Simulation summary

| crystal | space group | theory | result |
|---|---|---|---|
| WMo₃Te₄Se₄ | P3m1 | r2SCAN+rVV10 and r2SCAN | hole polaron coupling constant (Froehlich alpha) 0.082; binding energy of the hole polaron 2.6 meV; hole-polaron mass m_pol 1.3 mₑ |
| Ge₇Si₂₅ | P1 | DFT (r2SCAN) | hole polaron coupling constant (Froehlich alpha) 0.001; binding energy of the hole polaron 0.018 meV; hole-polaron mass m_pol 0.21 mₑ; averaged LO-phonon energy E_LO 18 meV |
| Zn(N₃)₂ (zinc azide) | C2 | DFT (r2SCAN) | hole polaron coupling constant (Froehlich alpha) 4.73; binding energy of the hole polaron 163 meV; hole-polaron mass m_pol 6.4 mₑ; averaged LO-phonon energy E_LO 33 meV |
| SrTi₄(AsO₄)₆ | R-3 | DFT (r2SCAN) | hole polaron coupling constant (Froehlich alpha) 13.6; averaged LO-phonon energy E_LO 68 meV |
| CaTi₂WO₈ | C2/m | DFT (r2SCAN) | hole polaron coupling constant (Froehlich alpha) 3.84; binding energy of the hole polaron 288 meV; hole-polaron mass m_pol 5.2 mₑ; averaged LO-phonon energy E_LO 71 meV |
| LaY₅N₆ | C2/m | DFT (r2SCAN) | hole polaron coupling constant (Froehlich alpha) 1.13; binding energy of the hole polaron 72 meV; hole-polaron mass m_pol 0.76 mₑ; averaged LO-phonon energy E_LO 63 meV |